Computed values

[r²SCAN] cubic Sc2NS [Fd-3m]: plasma frequency along the a axis = 3.66 eV, Drude plasma frequency for E ∥ b = 3.66 eV, intraband plasma frequency for c-axis polarisation = 3.66 eV